When Ti2Rh3In2 [R-3m, No. 166] is calculated with r2SCAN, the mean Ti Bader volume is 10.0 Å³, the mean Rh Bader volume is 20.0 Å³ and the mean In Bader volume is 19.9 Å³.

When K2Li4BiSb [Pmm2, No. 25] is calculated with r2SCAN+rVV10, the mean K Bader volume is 25.5 Å³, the mean Li Bader volume is 4.5 Å³, the mean Bi Bader volume is 77.5 Å³ and the mean Sb Bader volume is 75.3 Å³.

We ran r2SCAN+rVV10 on CdSb2S3Br2 [C2/m, No. 12] and found that its mean Cd Bader volume is 16.7 Å³, its mean Sb Bader volume is 22.9 Å³, its mean S Bader volume is 27.0 Å³ and its mean Br Bader volume is 33.7 Å³.

We ran r2SCAN on NaCu2(SeO4)2(OH)2 [C2/m] and found that its mean Na Bader volume is 9.2 Å³, its mean Cu Bader volume is 8.9 Å³, its mean H Bader volume is 1.6 Å³, its mean Se Bader volume is 8.1 Å³ and its mean O Bader volume is 14.7 Å³.